Within r2SCAN, intermetallic Na5Au3 (No. 140) is found to have a mean Bader charge (Na) of 0.77 e and a mean Bader charge (Au) of -1.29 e.
Within r2SCAN, intermetallic Mg3Zn2In2 (No. 12) is found to have a mean Bader charge (Mg) of 1.44 e, a mean Bader charge (Zn) of -1.04 e and a mean Bader charge (In) of -1.12 e.
HfBi (Cmcm) was studied in r2SCAN, where its mean Bader charge (Hf) equals 1.12 e and its mean Bader charge (Bi) equals -1.12 e.
Pb2TeS (R-3m) was studied in r2SCAN+rVV10, where its mean Bader charge (Pb) equals 0.91 e, its mean Bader charge (Te) equals -0.78 e and its mean Bader charge (S) equals -1.04 e.
Within r2SCAN+rVV10, the potassium palladium chloride KPdCl3 (No. 12) is found to have a mean Bader charge (K) of 0.87 e, a mean Bader charge (Pd) of 0.67 e and a mean Bader charge (Cl) of -0.51 e.
Within r2SCAN+rVV10, the barium gallium arsenide BaGa2As2 (No. 14) is found to have a mean Bader charge (Ba) of 1.37 e, a mean Bader charge (Ga) of 0.43 e and a mean Bader charge (As) of -1.11 e.
Within r2SCAN, intermetallic Co5Pt7 (No. 8) is found to have a mean Bader charge (Co) of 0.52 e and a mean Bader charge (Pt) of -0.37 e.
the sodium technetium oxide Na2Tc3O7 (No. 2) was studied in r2SCAN, where its mean Bader charge (Na) equals 0.89 e, its mean Bader charge (Tc) equals 1.94 e and its mean Bader charge (O) equals -1.09 e.